PBEsol predicts that Y4SiSe3 (#139) has a unit cell dimension a of 5.704 Å, a lattice parameter c of 11.47 Å, a crystal density of 5.521 g/cm3 and a mean nearest-neighbour (NN) spacing of 2.826 Å.